Computed values

Calculations on amorphous Fe78B15Zr7 with r2SCAN (remark: a learned potential made the glass) yield a mass density (ρ) of 7.34 g cm⁻³.

As measured, CdMoO6Te (tetragonal, P-421m) has a density of 5.682 g/cm³ (X-ray density). With r2SCAN+rVV10, we obtain for CdMoO6Te (space group #18) a calculated density of 5.764 g cm⁻³, an average nearest-neighbor distance ⟨dNN⟩ of 1.862 Å, a cell length a of 5.261 Å, a unit-cell parameter b of 5.262 Å, a c of 8.991 Å and a mean distance between the cadmium site and the 6 closest atoms of 2.371 Å.

Calculations on a-(SnO2)0.644(Ga2O3)0.13(GeO2)0.226 with r2SCAN+rVV10 (remark: a learned potential made the glass) yield a mass density (ρ) of 5.823 g cm⁻³, an E of 109.392 GPa, an average cation coordination number of 5.367, a mean bond length of 1.988 Å and a formation energy relative to the pure elements of -1.772 eV/atom.

With r2SCAN+D4, we obtain for Bi3SbS6 (space group Cm) a calculated density of 5.83 g cm⁻³ and a formation energy ΔEcp relative to the most competing phases of 50 meV/atom.

In the lab, BiOF (P4/nmm) shows a density of 9.21 g/cm³ (zavaritskite, calculated from X-ray cell). With r2SCAN+D4, we obtain for zavaritskite (bismuth oxyfluoride) a calculated density of 9.40 g cm⁻³ and a formation energy ΔEcp relative to the most competing phases of -28 meV/atom.

With r2SCAN, we obtain for C3Mo2Zr2 (space group #166) a calculated density of 7.64 g cm⁻³, a formation energy ΔEcp relative to the most competing phases of 73 meV/atom, a cohesive energy per atom of 7.05 eV/atom and a total DOS at the Fermi energy of 0.44 per eV per atom.

With r2SCAN+rVV10, we obtain for In2MgS2Se2 (space group #166) a calculated density of 4.43 g cm⁻³, a formation energy ΔEcp relative to the most competing phases of 9 meV/atom and a cohesive energy per atom of 3.65 eV/atom.

With r2SCAN, we obtain for Zr75Mo25 amorphous alloy (at.%) (remark: a learned potential made the glass) a mass density (ρ) of 7.20 g cm⁻³.

With r2SCAN, we obtain for L12 FePd3 a calculated density of 10.81 g cm⁻³, a formation energy ΔEcp relative to the most competing phases of 2 meV/atom, a cohesive energy per atom of 4.39 eV/atom and a total DOS at the Fermi energy of 0.46 per eV per atom.

Calculations on CaIn10O16 (space group #160) with r2SCAN yield a calculated density of 6.32 g cm⁻³, a formation energy ΔEcp relative to the most competing phases of 90 meV/atom and a cohesive energy per atom of 4.52 eV/atom.

In experiments on V2S3 (monoclinic), the density is 4.7 g/cm³. With r2SCAN, we obtain for V2S3 (vanadium(III) sulfide) (space group #182) a calculated density of 4.06 g cm⁻³ and a cohesive energy per atom of 4.85 eV/atom.

With r2SCAN+rVV10, we obtain for amorphous Si38Te37Se25 (remark: a learned potential made the glass) a mass density (ρ) of 3.799 g cm⁻³, an E of 16.750 GPa, an average coordination number Z of 2.777, a mean bond length of 2.432 Å and a formation energy relative to the pure elements of -0.130 eV/atom.